Simulation summary

When 4H-germanium (#194) is calculated with PET-OMat-S (machine-learned potential), the volume of the conventional unit cell is 191.8 Å³ and the number of atoms in the cell is 8.
We ran DFT (PBEsol) on NaV2Te4 (#12) and found that its unit-cell volume is 345.8 Å³ and its number of formula units Z is 2.